First-principles data

[r²SCAN] Mg14NbBi intermetallic (space group P-6m2): average Bader volume of Mg = 16.0 Å3, average Bader volume of Nb = 79.2 Å3, average Bader volume of Bi = 51.6 Å3